First-principles data

crystal; symmetry; case; method; result; experiment
trigonal Hg₂S₃Sn; P3̄m1; -; DFT (PBEsol); lowest ω_opt(Γ) (< 0 if imaginary) 36.45 cm-1; -
cubic Ag₃Ta; Pm3̄m; -; DFT (PBEsol); lowest ω_opt(Γ) (< 0 if imaginary) 73.62 cm-1; -
ReSTe; F-43m; -; DFT (PBE); lowest ω_opt(Γ) (< 0 if imaginary) 85.62 cm-1; -
tetragonal Al₂AsP; P4̄m2; -; DFT (PBEsol); lowest ω_opt(Γ) (< 0 if imaginary) 113.8 cm-1; -
Heusler ScPd2In; Fm-3m; -; DFT-LDA; lowest ω_opt(Γ) (< 0 if imaginary) 99.98 cm-1; -
WMoN2; P3m1; -; PET-OMAD-S (machine-learned potential); lowest ω_opt(Γ) (< 0 if imaginary) 92.71 cm-1; -
trigonal AgAuInSn; P3m1; -; r2SCAN meta-GGA; lowest ω_opt(Γ) (< 0 if imaginary) 71.31 cm-1; -
vacancy-ordered double perovskite Cs₂I₆Te; -; -; DFT (PBEsol); lowest ω_opt(Γ) (< 0 if imaginary) 12.17 cm-1; -
tetragonal C₃MoNbTa; I4mm; -; MACE-MPA-0 (machine-learned potential); lowest ω_opt(Γ) (< 0 if imaginary) 107.5 cm-1; -
zinc-blende ZnSe; F-43m; +1.5% biaxial strain in the (001) plane; DFT (PBEsol); "lowest ω_opt(Γ) (< 0 if imaginary) 203.8 cm-1; isotropic average of the lattice thermal conductivity tensor at 300 K 17.93 W m-1 K-1; lattice thermal conductivity perpendicular to the c axis at 300 K 18.34 W m-1 K-1; κL,c(300 K) 17.12 W m-1 K-1; orientation-averaged phonon thermal conductivity at 300 K for isotopically pure material 18.88 W m-1 K-1"; "unstrained ZnSe (F-43m): thermal conductivity = 0.19 W/(cm K) (300 K, lattice part), thermal conductivity = 18 W/(m K) (polycrystal, CVD); unstrained ZnSe (cubic, F-43m): thermal conductivity = 18 W/(m K) (single crystal)"
NbSiC; P4/nmm; -; PET-MAD-S 1.6 (machine-learned potential); lowest ω_opt(Γ) (< 0 if imaginary) 70.14 cm-1; -
orthorhombic CuIrW₂; Pmm2; -; SevenNet-l3i5 (machine-learned potential); lowest ω_opt(Γ) (< 0 if imaginary) 49.98 cm-1; -